Simulation summary

With revTPSS, we obtain for trigonal MnSrNa2P2O8 [P-3m1] (on the lattice of Na2BaMnP2O8) a magnetization M of 0.36 μB per atom.
Calculations on RbK2LaBr6 [R3] with M05 yield a calculated energy band gap of 6.60 eV.
Calculations on amorphous Ta52Ba19Ti17W12 oxide with r²SCAN+rVV10 (remark: a learned potential made the glass; this method failed its lab check; its conductivities tend to be low) yield a thermal conductivity (Allen-Feldman, 300 K) of 0.574 W/(m K) and a thermal diffusivity at 300 K of 0.276 mm²/s.
With HSE06 hybrid DFT, we obtain for trigonal Pt3Ti2ZrSi3 [P3m1] (+1% biaxial strain in the (0001) plane) (remark: doubtful: the result may have an error that comes from the set-up or the analysis) a m_e* of 0.73 m_0.
Calculations on triclinic Re3NiLa5O16 [P-1] with r²SCAN+U yield a Pugh's ductility index (B/G) of 2.48, a P-wave velocity V_P of 5.40 km s⁻¹, a speed of sound (transverse waves) of 2.77 km s⁻¹, an average speed of sound of 3.10 km s⁻¹, a Debye temperature of 394 K and a glass limit of κ_lat of 1.1 W/(m K).
With PBEsol+DMFT at 600 K with a fixed double counting, we obtain for MoSi2-type FeAl2 [I4/mmm] a relative DMFT spectral weight of the magnetic ions at the poorer gap edge (taken as 0 for no gap or a gap set by a wide band) of 0.00 % and an average long-lived magnetic moment of the Fe atoms from DMFT of 0.11 μB.
Calculations on rhombohedral Al7P2As3Bi2 [R3m] with SevenNet-l3i5 (machine-learned potential) yield a compression modulus of 56 GPa.
Calculations on monoclinic AcSO4F [C2/m] with r2SCAN meta-GGA yield an electron effective mass along b of 0.45 m_0, an electron effective mass at 19° from [10−1] of 0.56 m_0 and an electron effective mass along [101] of 0.58 m_0.
With r²SCAN+rVV10, we obtain for the (1 1 3) surface plane of tetragonal In3AuPd4 [P4/mmm] a γ_surf of 1.43 J m⁻².
With SevenNet-l3i5 (machine-learned potential), we obtain for trigonal MgAs2O6 [P-31m] (-0.8% uniaxial strain along [11-20]) (remark: without LO-TO splitting) a maximum zone-center phonon frequency (no LO-TO splitting) of 697 cm⁻¹.
With r2SCAN meta-GGA, we obtain for Cu4MnS4 [P-43m] a G of 26 GPa and an E of 69 GPa.
With DFT (PBEsol), we obtain for tetragonal Ga2Cr2YC [P4/mmm] a frequency of the lowest Γ-point optical mode (negative values denote imaginary frequencies) of 144.4 cm⁻¹.
Calculations on orthorhombic Ni5Fe [Amm2] with r2SCAN meta-GGA yield an elastic constant C44 of 87.2 GPa, an elastic constant C55 of 67.0 GPa and an elastic constant C66 of 65.1 GPa.
Calculations on cubic SnFeNb6 [Pm-3] with r2SCAN meta-GGA yield an abs(m_spin) on Fe (SOC) of 2.76 μB.
With mBEEF, we obtain for MoVC [I-42d] (on the lattice of TiVC) a N(E) within ~0.4 eV of E_F of 0.715 states/eV per atom.
Calculations on GaAlN2 [P4/nmm] with r2SCAN meta-GGA yield a lattice parameter a of 2.921 Å, a c-axis lattice parameter of 8.289 Å, a ρ of 5.858 g/cm^3, a mean distance to the closest neighbouring atom of 2.026 Å, a shortest N nearest-neighbour distance of 1.994 Å and a maximum first-shell N–neighbour separation r_max of 2.157 Å.
With r²SCAN+rVV10, we obtain for tetragonal GaAuZn2Te4 [I-42m] a principal EFG component V_zz at the Zn site of 0.51 ×10²¹ V/m², a Zn-site field-gradient asymmetry parameter of 0.00, a modulus of the zinc nuclear quadrupole coupling e²Qq/h of 1.51 MHz, a highest NQR transition frequency for Zn of 0.454 MHz, a principal EFG component V_zz at the Ga site of -0.89 ×10²¹ V/m² and a Ga-site field-gradient asymmetry parameter of 0.00.
Calculations on monoclinic FeTlF4 [C2/c] with HSE06 hybrid DFT yield a largest sphere-integrated Fe moment magnitude of 4.07 μB and a largest sphere-integrated F moment magnitude of 0.11 μB.
With DFT (PBEsol), we obtain for Hf2NbGa [Cmcm] a calculated energy band gap of 0.00 eV.
With HLE17, we obtain for Ag3TaSSe3 [R3m] a calculated smallest direct gap of 2.206 eV.
With r2SCAN meta-GGA, we obtain for rhombohedral NiCo2Nb [R-3m] a mean atoms-in-molecules (AIM) charge on Nb of 1.24 e, a mean atoms-in-molecules (AIM) charge on Co of -0.41 e and a mean atoms-in-molecules (AIM) charge on Ni of -0.42 e.
With r2SCAN meta-GGA, we obtain for monoclinic Ag5LaBa2S6 [C2/m] (at 300 K) a lattice thermal conductivity along the a axis of 0.56 W/(m K), a κ_L,b of 0.76 W/(m K) and a κ_lat (c axis) of 0.57 W/(m K).
With r²SCAN with spin–orbit coupling, we obtain for valence-band holes in hexagonal GaYO3 [P6_3cm] a thermopower S with 1e+18 carriers/cm³ at 600 K of 861 μV/K, a thermopower S with 1e+19 carriers/cm³ at 600 K of 663 μV/K, a thermopower S with 1e+20 carriers/cm³ at 600 K of 464 μV/K and a thermopower S with 1e+21 carriers/cm³ at 600 K of 267 μV/K.
Calculations on monoclinic Ni3Ba2F10 [C2/m] with r²SCAN+U yield a ΔE_hull of 0.0 meV/atom and a ρ of 5.31 g/cm^3.
Calculations on the GaN/Si0.8Ti0.2O1.71N0.19 interface with r²SCAN with hybrid band edges (remark: a learned potential made the glass; this method failed a lab check: barrier for electrons) yield an electron injection barrier of 2.518 eV.
Calculations on monoclinic MnS6F2 [C2/m] (-1.2% biaxial strain in the (010) plane) with PBEsol+DMFT yield a long-time d-shell moment in the paramagnet (maximum over sites) of 4.884 μB and a largest instantaneous d-shell magnetic moment of 4.895 μB.
Calculations on monoclinic Fe3O2F4 [Pm] with r²SCAN+U shifted to the HSE06 gap yield a principal refractive index at 589 nm (35° from a) of 1.91, a n at 589 nm along the indicatrix axis 36° from the crystallographic c axis of 2.14 and a refractive index n along [010] at λ = 589 nm of 2.29.
Calculations on a rock-salt NbN (100)/rhombohedral Al2O3 (01-12) stack with r²SCAN+rVV10 (remark: this method failed a lab check: work of separation) yield a work of separation (WoS) of 1.23 J m⁻².
Calculations on Y3BiO6 [Cmc21] with r2SCAN meta-GGA yield a 4d-projected electron count per Y site in the occupied bands of 1.2, a centre of gravity of the occupied Y 4d states with respect to the top of the valence band of -3.23 eV, a 6s-projected electron count per Bi site in the occupied bands of 1.7, a centre of gravity of the occupied Bi 6s states with respect to the top of the valence band of -8.49 eV, a 6p-projected electron count per Bi site in the occupied bands of 1.4 and a centre of gravity of the occupied Bi 6p states with respect to the top of the valence band of -4.23 eV.
With r²SCAN+rVV10 shifted to the HSE06 gap, we obtain for monoclinic Os2RbCsO8 [C2/m] a principal refractive index at 589 nm (12° from a) of 1.56, a refractive index n along [010] at λ = 589 nm of 1.65 and a n at 589 nm along the indicatrix axis 12° from the crystallographic c axis of 1.69.
With CCSD(T) embedded in RPA+, we obtain for diffusion of interstitial B in gallium nitride (wurtzite, charge state +3) (remark: this method missed its lab check) a hopping barrier within the (0 0 1) plane of 1.31 eV.
With MACE-MPA-0 (machine-learned potential), we obtain for TaW5Re [Fmm2] a compression modulus of 346 GPa.